DFT results

- CsNaBr2 (P4/nmm), -0.75% biaxial strain in the (001) plane: DFT (PBEsol) hole mass (harmonic mean over directions) 1.204 m_e, energy relative to the unstrained cell 0.478 meV/atom, mean in-plane stress, positive in tension -0.255 GPa
- VPd$_{4}$Au (Pmmm, no. 47): DFT (r2SCAN) elastic constant (C44) 95.5 GPa, elastic constant (C55) 37.5 GPa, elastic constant (C66) 88.5 GPa
- alpha-NbO$_{2}$ (I4$_{1}$/a, no. 88), strained +3.6% in shear between [001] and [110]: DFT (r2SCAN) lowest optical phonon at the zone centre (negative if imaginary) 72.38 cm⁻¹
- Y$_{2}$In contact to Si(110): DFT (r2SCAN) interface energy -0.40 J/m²
- TaWB$_{2}$ (Pmc2$_{1}$, no. 26): DFT (r2SCAN) permittivity at 633 nm (ε1) -3.2, permittivity at 633 nm (ε2) 16
- La$_{4}$Rh$_{3}$Ge (Pmm2, no. 25): DFT (r2SCAN) mean Bader charge (La) 1.28 e, mean Bader charge (Rh) -1.31 e, mean Bader charge (Ge) -1.18 e
- CaAs (Fm-3m): r2SCAN+D3(BJ) (remark: doubtful: it includes the strain energy of another functional's geometry) energy relative to the P-62m structure 374.5 meV/atom
- GeS (P2$_{1}$/m, no. 11): r2SCAN+rVV10 distance to the next valence band 1.59 eV